Within r²SCAN+U, MnInAlF6 (P312) is found to have a V$_{zz}$ at the F nucleus of 5.49 ×10²¹ V/m² and a F-site field-gradient asymmetry parameter of 0.91.